| Formula | Space group | Theory | Result |
|---|---|---|---|
| Co | Fm-3m | SevenNet-l3i5 (machine-learned potential) | conventional cell volume (4 atoms) 43.76 Å³ |
| Tc$_{2}$CrC$_{2}$ | P6$_{3}$/mmc | r²SCAN | conventional cell volume (10 atoms) 100.6 Å³ |
| MnFe2 | Cmcm | r²SCAN | conventional cell volume (12 atoms) 120.2 Å³ |
| matlockite-type BaFCl | P4/nmm | SevenNet-l3i5 (machine-learned potential) | conventional cell volume 146.1 Å³; number of atoms in the cell 6; volume per atom 24.34 Å³ |
| MgHN | Ama2 | PET-OMat-S+D3(BJ) (machine-learned potential) | conventional cell volume 112.9 Å³; number of atoms in the cell 12 |
| LiBiO2(OH)2 | P21/c | r2SCAN+D4 | conventional cell volume 311.7 Å³; number of formula units Z 4 |
| VTaTi$_{2}$O$_{8}$ | Imm2 | r²SCAN | conventional cell volume 257.4 Å³; number of atoms in the cell 24 |
| Pd$_{2}$ZrHf | Pmmm | GGA-PBEsol | conventional cell volume 71.78 Å³; number of formula units Z 1 |
| PbAuCl6 | C2/m | r2SCAN+rVV10 | conventional cell volume 425.6 Å³; number of atoms in the cell 16 |
| Hg$_{2}$Ag$_{4}$SiGeS$_{8}$ | Pm | GGA-PBEsol | conventional cell volume 353.5 Å³; number of formula units Z 1; volume per atom 22.10 Å³ |
| Cu$_{3}$Ag$_{3}$P$_{2}$S$_{8}$ | P1 | PET-OMat-S (machine-learned potential) | conventional cell volume (Z = 1) 313.2 Å³ |
| CdSc$_{2}$CSn | P4/mmm | WC | conventional cell volume (5 atoms) 90.66 Å³; volume per atom 18.13 Å³ |